DFT results

## tetragonal Bi2OS2 (space group P4/nmm, No. 129)
r2SCAN + SOC results
remark: The undoped crystal's own electrons and holes change the coefficient by 10 μV/K or more up to 10¹⁸ per cm³ at 600 K and up to 10¹⁹ at 900 K, and the second set's often at heavier doping and lower temperature too. Those values, of which some even have their sign reversed, hang on the gap, and on giving electrons and holes the same relaxation time. r2SCAN usually makes a gap too narrow. HSE06 gives these bands a gap of 0.64 eV
Seebeck tensor component S_aa at 300 K without doping: -112 μV K⁻¹
Seebeck tensor component S_aa at 600 K without doping: -64 μV K⁻¹
Seebeck tensor component S_aa at 900 K without doping: -55 μV K⁻¹

## CaTi2O4-type Fe3O4
PBEsol+DMFT at 600 K results
magnetic-ion contribution to the states at the poorer edge of that gap: 29 %

## 57Ta2O5–43Al2O3 glass (mol%)
r2SCAN+rVV10 results
remark: a learned potential made the glass
density d: 6.19 g cm⁻³

## hexagonal AlNaGe (space group P63mc, No. 186), temperature: 300
Boltzmann equation in PET-MAD, on a structure that the potential relaxed and DFT didn't results
mean lattice thermal conductivity κ_L at 300 K (BTE, machine learning potential): 5.40 W/(m·K)
phonon thermal conductivity in the direction of highest conductivity at 300 K from Boltzmann transport calculations with an ML potential: 5.41 W/(m·K)
phonon thermal conductivity κ_ph in the direction where it is lowest, from the Boltzmann equation with an ML potential at 300 K: 5.39 W/(m·K)
ratio of κ_L along the most conductive direction to that along the least conductive at 300 K (Boltzmann transport, ML interatomic potential): 1.00
average isotopically pure lattice thermal conductivity at 300 K (BTE, machine-learning potential): 5.50 W/(m·K)
average phonon linewidth-to-frequency ratio at 300 K from the Boltzmann transport equation with a machine-learned interatomic potential: 1.66 %